r²SCAN+rVV10 gives La₃O₄Br (space group Cmcm) a magnetic moment of 0.00 μB/atom.
GGA-PBE gives rock-salt AgBr (space group Fm-3m) (at 4 GPa) a calculated smallest direct gap of 2.717 eV. Experimentally, AgBr (phase not stated) at ambient pressure has a smallest direct gap of 4.44 eV (4.2 K, exciton peak plus binding energy, optical absorption).
optB88-vdW gives C15 HfW₂ (space group Fd-3m) (-1% uniaxial strain along [111]) a density of states within about 0.2 eV of the Fermi level of 0.430 states/eV per atom.
r²SCAN predicts that ReNCl₂F₃ (space group P-1) has a volume of 21.0 Å³/atom.
r²SCAN+D4 predicts that NbIO₂F₄ (space group C2) has a calculated band gap of 2.13 eV.
TPSS gives CaF2 (space group Fm-3m) (-1.5% biaxial strain in the (001) plane, other dimensions held) an electron effective mass of 0.56 m_e.
GGA-PBE gives CsCl₂ (cesium chloride) (space group R-3m) a calculated band gap of 2.46 eV.
PBE+D3(BJ) gives 2H-SnS₂ (space group P-3m1) (+1.5% biaxial strain in the (0001) plane) (remark: doubtful: the cell may not be fully relaxed) a lattice constant c of 5.721 Å, a density of 4.422 g/cm³ and a strain normal to the (0001) plane of -1.055 %. In the lab, unstrained SnS2 (hexagonal, P-3m1) shows a density of 4.5 g/cm³. In the lab, unstrained SnS2 (trigonal, P-3m1) shows a = 3.64, c = 5.87 Å.
r²SCAN predicts that Sc2NH (space group R-3m) has a density of 3.73 g/cm³, a cohesive energy of 5.06 eV/atom and a states at Fermi level of 0.50 per eV per atom.
r²SCAN+rVV10 predicts that Te on the I site in NaSr₆N₃I₄ (space group R-3m) has a room-temperature width of the acceptor's emission band of 0.33 eV and a defect's Huang-Rhys factor of 11.3.
GGA-PBEsol gives InGa₂Sb₃ (indium gallium antimonide) (space group I-4m2) a formation energy of -0.09 eV/atom.
GGA-PBEsol predicts that CsRbH₂ (cesium rubidium hydride) (space group P4/mmm) has an electron effective mass of 0.47 m_e.
r²SCAN gives RbTlC₄O₄ (space group Cm) a magnetic moment of 0.00 μB/atom.
r²SCAN+U gives LuInF6 (space group R-3) a calculated band gap of 5.69 eV.
r²SCAN gives Li2PtP (space group P3m1) a formation energy of -0.81 eV/atom.
r²SCAN predicts that normal spinel MgAl₂O₄ has a formation energy of -3.25 eV/atom. When it is measured, the formation enthalpy is -549.5 kcal/mol (spinel, 298.15 K, activity-corrected Al-Mg melt equilibrium).
r²SCAN predicts that LuGeF₇ (space group P2₁2₁2₁) has an electronic permittivity of 2.23, a lowest optical vibration at Γ of 59 cm⁻¹ and a highest vibration at Γ, with the longitudinal shift of 699 cm⁻¹.
r²SCAN+rVV10 gives PtAg₃ intermetallic (space group R-3m) a formation energy of -0.04 eV/atom.
r²SCAN+rVV10 predicts that LiCoN (lithium cobalt nitride) (space group Pnma) has a magnetic moment of 0.00 μB/atom.
r²SCAN, for the best-conducting or the mean polarisation predicts that NbPdSi (niobium palladium silicide) (space group Pnma) (remark: above a zero of ε1 at 0.77 eV that is too damped to count) has an energy of the lowest plasmon for the best-conducting or the mean polarisation of 20.52 eV.
PBE0 predicts that pyrochlore Y₂Ti₂O₇ has a calculated band gap of 5.30 eV.
PBE+D3(BJ) gives a neutral Se vacancy (site 4 of 5) in Pt₃TeSe₅ (space group P3m1) (36-atom cell, from the pure elements) a formation energy of 1.94 eV.
r²SCAN+rVV10 predicts that Zn₂(TeO₃)Cl₂ (space group P2₁/m) has a density of 4.66 g/cm³, an energy above competing phases of 16 meV/atom and a cohesive energy of 3.52 eV/atom.
r²SCAN gives Pd₂PtH₂ (palladium platinum hydride) (space group Immm) a density of 12.86 g/cm³, an energy above competing phases of 82 meV/atom, a cohesive energy of 3.72 eV/atom and a states at Fermi level of 0.34 per eV per atom.